First-principles data

[r²SCAN+rVV10] monoclinic In2BaBr4 (space group #5): volume of the unit cell = 931.3 Å³, number of atoms in the cell = 28
[DFT-PBEsol] triclinic WFeO4 (space group #2) (remark: doubtful: it relaxed to a cell whose proportions differ from the given one's by over 8%): cell volume (12 atoms) = 129.6 Å³, volume per atom = 10.80 Å³
[DFT-HSE06] orthorhombic Cu2MgSiTeS3 (space group #31): volume of the conventional unit cell = 332.8 Å³, number of atoms in the cell = 16
[DFT-PBEsol] tetragonal Ga4Co3V (space group #123): volume of the conventional unit cell = 95.93 Å³, number of atoms in the cell = 8
[DFT-HSE06] rhombohedral SnBaO3 (space group #148): volume of the unit cell (hexagonal axes) = 484.1 Å³, number of atoms in the cell = 30
[PET-OMat-S (machine-learned potential)] trigonal CuAgIr (space group #156): unit cell volume (3 atoms) = 43.90 Å³
[DFT-r2SCAN] Zn3Pb2SiP6 (space group C2): unit cell volume = 529.3 Å³, number of atoms in the cell = 24
[r²SCAN+rVV10] BaMgTe2 (space group Pnma): cell volume (16 atoms) = 580.2 Å³, volume per atom = 36.26 Å³
[PET-OMat-S (machine-learned potential)] tetragonal Cu2BeCl4 (space group #121): unit-cell volume (Z = 2) = 289.5 Å³
[r²SCAN+D3(BJ)] monoclinic Ti2V2CN (space group #6): cell volume (6 atoms) = 68.34 Å³
[PET-MAD-S 1.6 (machine-learned potential)] tetragonal CuAl (space group #123) (remark: doubtful: it relaxed to a cell whose proportions differ from the given one's by over 8%): unit cell volume = 25.88 Å³, number of formula units Z = 1
[DFT-r2SCAN] monoclinic Cr5NaS8 (space group #8): unit cell volume = 509.3 Å³, number of atoms in the cell = 28